We ran r2SCAN with HSE06's shift on amorphous B61C21N18 at 2.033 g/cm³ (remark: a learned potential made the glass; this method failed a lab check: refractive index) and found that its refractive index at 633 nm is 2.784.

We ran r2SCAN with HSE06's shift on amorphous Si39H35C26 at 1.929 g/cm³ (remark: a learned potential made the glass; this method failed a lab check: refractive index) and found that its refractive index at 633 nm is 2.287.